At the PET-OMat-S (machine-learned potential) level, CdCoTe2 in Cm (remark: doubtful) shows a unit cell volume of 245.8 Å³ and a number of formula units Z of 2. According to r2SCAN, FrNbF6 in R-3 has a volume of the conventional unit cell (hexagonal axes) of 447.3 Å³, a number of formula units Z of 3 and a volume per atom of 18.64 Å³.